[DFT (r2SCAN)] Ba2Mg2ScBi4(001) surface (space group C2/m), slab thickness = 21.6 Å: mean distance to the nearest neighbour = 3.040 Å, distance between the film's outermost nuclei = 19.99 Å, shortest distance between two atoms = 2.836 Å